Computed values

Sb4Se3S3 (Pmc2_1) | r2SCAN and r2SCAN+rVV10 | wavenumber of the highest-lying longitudinal polar phonon: 312 cm⁻¹